## C11H13BrO3 (No. 5)
r²SCAN+rVV10 results
mean Bader effective charge QB of C: 0.22 e
mean Bader effective charge QB of H: 0.10 e
mean Bader effective charge QB of O: -1.20 e
mean Bader effective charge QB of Br: -0.09 e

## Cr2Pd9In (P4/mmm)
DFT (r2SCAN) results
mean Bader effective charge QB of Cr: 1.02 e
mean Bader effective charge QB of Pd: -0.32 e
mean Bader effective charge QB of In: 0.85 e